Q: What does PBE+U give for orthorhombic Co5TlF12 in Cmmm, #65?
A: The unit-cell volume (36 atoms) is 473.4 Å³.

Task: estimate the r²SCAN+U result for monoclinic Cr(BF4)F in C2/c, #15.
Answer: cell volume (Z = 4) 383.9 Å³

Q: What does DFT-LDA give for hexagonal Zr3S in P6322, #182?
A: The volume of the conventional unit cell (8 atoms) is 165.3 Å³.

Task: estimate the PET-OMAD-S (machine-learned potential) result for AuAgSn in F-43m.
Answer: conventional cell volume 261.1 Å³, number of atoms in the cell 12 and volume per atom 21.76 Å³